Calculated properties

DFT-r2SCAN predicts that LiCeHf2N4 (space group Cmcm) has a volume of the conventional unit cell (32 atoms) of 382.7 Å³.

DFT-PBEsol predicts that CaTiIr2 (space group P4/mmm, tetragonal) has a conventional cell volume of 66.82 Å³, a number of formula units Z of 1 and a volume per atom of 16.71 Å³.

DFT-r2SCAN gives KCdClBr2 (space group P21/m, monoclinic) a cell volume V of 308.7 Å³ and a number of atoms in the cell of 10.

PET-OMat-S (machine-learned potential) predicts that NaLiSe2 (space group P3m1) has a volume of the unit cell of 184.2 Å³ and a number of formula units Z of 2.

r2SCAN+rVV10 gives C7H7AgO3S (space group P21/c, monoclinic) a unit cell volume (76 atoms) of 754.7 Å³ and a volume per atom of 9.930 Å³.

r2SCAN+D3(BJ) gives GaAlSeS (space group P-3m1) a conventional cell volume of 185.3 Å³ and a number of formula units Z of 2.

DFT-PBEsol gives K2Na2HfTe4 (space group C222, orthorhombic) a unit cell volume of 729.0 Å³ and a number of formula units Z of 2.

DFT-PBE predicts that wurtzite AlSb (space group P63mc) has a volume of the unit cell (4 atoms) of 120.2 Å³.

r2SCAN+rVV10 gives COS (space group R3m) a unit-cell volume (hexagonal axes) of 178.1 Å³, a number of formula units Z of 3 and a volume per atom of 19.79 Å³.

DFT-PBEsol predicts that lonsdaleite Si has a conventional cell volume of 80.13 Å³ and a number of atoms in the cell of 4.

DFT-PBEsol predicts that AgCdSbO4 (space group I-4, tetragonal) (remark: doubtful: two programs disagree under PBEsol) has a cell volume V of 245.6 Å³ and a number of formula units Z of 2.

DFT-r2SCAN gives LiNbTeO6 (space group R3) a unit cell volume (hexagonal axes, 27 atoms) of 306.2 Å³ and a volume per atom of 11.34 Å³.

DFT-PBEsol predicts that BeCd4S5 (space group I-4, tetragonal) has a conventional cell volume of 440.6 Å³, a number of atoms in the cell of 20 and a volume per atom of 22.03 Å³.

rigid-ion Morse (force field) gives ordered Sn0.25Si0.75O2 (space group C2, monoclinic) a unit cell volume (24 atoms) of 354.5 Å³.

r2SCAN+rVV10 predicts that Ge3Se7 (space group Cc, monoclinic) has a conventional cell volume (Z = 8) of 2183 Å³.

PET-OMat-S (machine-learned potential) predicts that ordered In0.5Ga0.5Te (space group I222, orthorhombic) has a unit cell volume of 500.6 Å³ and a number of atoms in the cell of 16.

PET-OMAD-S+D3(BJ) (machine-learned potential) predicts that Mg2Al2Te2Se3 (space group C2/m, monoclinic) has a cell volume (18 atoms) of 432.8 Å³ and a volume per atom of 24.04 Å³.

PET-OMat-S (machine-learned potential) predicts that NiPd5Fe2 (space group I4/mmm, tetragonal) has a unit cell volume (Z = 2) of 225.7 Å³.

SCAN predicts that Bi12TiO20 (space group I23, cubic) has a unit-cell volume of 1054 Å³ and a number of formula units Z of 2.

DFT-r2SCAN gives Ti3Ni2Pd2As4 (space group Pm) a unit cell volume of 172.2 Å³, a number of atoms in the cell of 11 and a volume per atom of 15.65 Å³.

rev-vdW-DF2 predicts that PtSe2 (space group R-3m, rhombohedral) has a unit cell volume (hexagonal axes) of 208.3 Å³, a number of formula units Z of 3 and a volume per atom of 23.14 Å³.

DFT-PBE gives Mg14AlBi (space group P-6m2) a unit cell volume of 366.3 Å³ and a number of atoms in the cell of 16.

MACE-MPA-0+D3(BJ) (machine-learned potential) gives ordered In0.75Ga0.25Se0.75S0.25 (space group P3m1, trigonal) a cell volume (8 atoms) of 225.6 Å³.

DFT-r2SCAN gives Hf4PdPtNi2Si4 (space group Pm, monoclinic) a unit cell volume of 206.5 Å³ and a number of atoms in the cell of 12.

PET-MAD-S 1.6 (machine-learned potential) gives ordered Hf0.125Ti0.875O2 (space group P1, triclinic) a unit cell volume of 264.2 Å³ and a number of atoms in the cell of 24.

r2SCAN+D3(BJ)-ATM gives WSSe (space group Pm, monoclinic) a volume of the unit cell (Z = 4) of 234.4 Å³.

DFT-r2SCAN gives Ni5PbAs (space group P4/mmm, tetragonal) a volume of the unit cell (7 atoms) of 92.65 Å³ and a volume per atom of 13.24 Å³.

PET-MAD-S 1.6 (machine-learned potential) gives Hf3SiO (space group Cmcm, orthorhombic) a cell volume of 315.6 Å³ and a number of atoms in the cell of 20.

SevenNet-0 (machine-learned potential) gives K6H2ClF3 (space group Cm, monoclinic) a volume of the unit cell (24 atoms) of 552.8 Å³ and a volume per atom of 23.03 Å³.

r2SCAN+U predicts that Ca2CrMoO6 (space group P21/c) has a volume of the unit cell of 225.8 Å³, a number of formula units Z of 2 and a volume per atom of 11.29 Å³.

vdW-DF3-opt2 predicts that Cs2CO3 (space group P21/c, monoclinic) has a unit cell volume (24 atoms) of 490.6 Å³.

r2SCAN+rVV10 gives K3ClF2 (space group Immm, orthorhombic) a conventional cell volume of 278.3 Å³, a number of formula units Z of 2 and a volume per atom of 23.19 Å³.